DFT results

At the PBEsol+U level, CaCu3Si3GeO12 (space group No. 148) (remark: another spin order may be lower) shows a total magnetic moment of 3.0 μB/formula unit.
At the LDA level, In3TiSn2O6 (space group No. 12) (remark: another spin order may be lower) shows a net moment per formula unit of 0.77 μB.